## Mg8Ag2Sn [Imm2]
r²SCAN results
spectral width of the hyperbolic regime: 0.00 eV
⟨ε2^inter⟩ (800–2500 nm): 56

## Na2AlSi3ON5 [P21]
r²SCAN results
G: 108 GPa
E: 270 GPa

## hexagonal lanthanum sesquioxide, conduction-band electrons
HSE06 with spin–orbit coupling results
S (300 K, doping 1e+18 cm⁻³): -597 uV/K
S (300 K, doping 1e+19 cm⁻³): -401 uV/K
S (300 K, doping 1e+20 cm⁻³): -223 uV/K
S (300 K, doping 1e+21 cm⁻³): -106 uV/K

## FeMg2 [Cmcm]
HSE06 results
calculated band-gap energy: 0.0 eV

## Y2Mg5 [Ibam]
r²SCAN results
perceptual lightness L*: 84
colour parameter a*: 1
b* (CIELAB color): 12
chroma C*: 12

## CaAgSb [P63mc]
r²SCAN+rVV10 results
Pugh's ratio B/G: 1.73
speed of longitudinal sound waves: 4.12 km s⁻¹
sound velocity vT (shear mode): 2.35 km s⁻¹
average speed of sound: 2.61 km s⁻¹
Debye temperature TD: 268 K
minimum phonon thermal conductivity: 0.58 W/(m·K)

## Mn4SiSe8 [F-43m]
r²SCAN results
cell volume per atom: 22 Å^3/atom

## Sr2Ir12Si7 [P-6]
r²SCAN results
real permittivity ε′ at 633 nm: 3.9
imaginary part of the relative permittivity at 633 nm: 21

## MnNiAs4 [P2/m]
r²SCAN with spin–orbit coupling results
Ni orbital magnetic moment (spin quantization axis along b): -0.001 μB

## TaNbWSi6 [Fmm2]
r²SCAN results
cell volume per atom: 14 Å^3/atom

## Rb2AgMnBr5 [Cmc21]
r²SCAN+U+rVV10 results
magnetization M: 0.0 Bohr magnetons per atom

## RbK2Tl2Cl5 [Immm]
r²SCAN with spin–orbit coupling results
valence-band spin splitting: 0.00 meV
spin-splitting parameter α of the valence band: 0.00 eV Å
spin splitting of the conduction band: 0.00 meV
conduction band spin splitting parameter αc: 0.00 eV Å

## SmYNCl3 [C2/m]
HSE06 results
remark: 4f levels left out
calculated Eg^dir: 3.84 eV

## Hf2ZrNi4P4 [Pm]
HSE06 results
calculated fundamental gap including spin–orbit effects: 0.00 eV

## La3BO3N2(001) [Pnma], outermost layer La, subsurface O, from the bulk band edges
HSE06 results
CBM depth below vacuum: 1.2 eV

## SrAg4 [I4/mmm], -1.6% (100) biaxial strain
AM05 results
cell volume per atom: 23 Å^3/atom

## TiNbMoSi6 [P2]
MACE-MPA-0 (machine-learned potential) results
lowest ω_opt(Γ) (< 0 if imaginary): 171.1 cm⁻¹

## delta-lithium aluminium oxide, O vacancy
the study of a defect in HSE06 (on r²SCAN's structures) results
EC − ED (HSE06): 4.02 eV
defect acceptor charge transition level (CTL) relative to EV from the HSE06 hybrid functional: 7.68 eV
min(ET − EV, EC − ET) for the deepest defect level in HSE06: 4.02 eV

## ordered CaCoSn0.5Si0.5 [P4mm], 1/1 SL
PBEsol results
heat of formation: -0.4 eV per atom

## Ag2MnInSe4 [I-4]
r²SCAN+rVV10 results
cell volume per atom: 26 Å^3/atom

## SrMg2AsP [P3m1], 1 + 1 superlattice
PBEsol+D3 results
cell volume per atom: 23 Å^3/atom

## ordered W0.5Mo0.5 [P21/m]
r²SCAN results
unscreened plasma frequency: 7.73 eV
square root of the mean-square Fermi velocity: 8.87 ×10⁵ m/s
ρλ: 7.67 ×10⁻¹⁶ Ω m²
minimum plasma frequency: 7.61 eV
maximum plasma energy ħω_p: 7.88 eV
resistivity–mean free path product along the best axis: 7.39 ×10⁻¹⁶ Ω m²

## MoSeTe on PtTeSe
HSE06 with r²SCAN's spin-orbit shift results
calculated bandgap of the bottom layer: 1.13 eV
calculated bandgap of the top layer: 1.59 eV

## DyNi(SO4)(OH)3 [Pnma]
r²SCAN+U results
n-type DOS effective mass: 27 m₀
effective density of states in the conduction band at 300 K: 3.4e+21 cm⁻³
energy separation to the next conduction band of the same spin: 0.00 eV
mh: 10 m₀
density of states effective mass of holes: 11 m₀
valence-band effective DOS at 300 K: 9.2e+20 cm⁻³

## mercury thioindate thiospinel
r²SCAN results
electron Fröhlich coupling constant: 0.518
electron polaron binding energy: 15 meV
electron-polaron mass m_pol: 0.099 m₀
hole Fröhlich coupling constant: 1.81
binding energy E_pol of a hole polaron: 52 meV
hole polaron effective mass: 1.4 m₀

## La2BiAs [P63/mmc]
r²SCAN+rVV10 results
calculated band-gap energy: 0.0 eV

## Pt2AgCu5 [P4/mmm]
MS1 results
heat of formation: -0.1 eV per atom

## MgPd2Cu [P4/mmm]
r²SCAN results
remark: metallic, and in good metals electrons carry most of the heat
electronic thermal conductivity LσT at 300 K (Wiedemann–Franz): 180 W/(m·K)
Pugh's ratio B/G: 2.98
speed of longitudinal sound waves: 4.72 km s⁻¹
sound velocity vT (shear mode): 2.28 km s⁻¹
average speed of sound: 2.56 km s⁻¹
Debye temperature TD: 315 K
minimum phonon thermal conductivity: 0.88 W/(m·K)

## Ba3Bi4O12 [Im-3m]
r²SCAN+rVV10 results
magnetization M: 0.0 Bohr magnetons per atom

## MnGa2S4 [P-42m]
r²SCAN with spin–orbit coupling results
MCA constant: -0.020 MJ/m³
magnetic anisotropy energy (MAE): -0.019 meV per magnetic atom

## Ti4C3Bi [R-3m]
r²SCAN results
remark: the magnetic order is undecided
largest atom-resolved magnetic moment: 0.26 μB
saturation magnetization: 0.00 T
absolute value of the spin polarization at EF: 0.00 %
energy gain of the FM state over the most stable alternative spin configuration: -1 meV per magnetic atom

## SrHfO3 [Pnma]
r²SCAN+rVV10 results
magnetization M: 0.0 Bohr magnetons per atom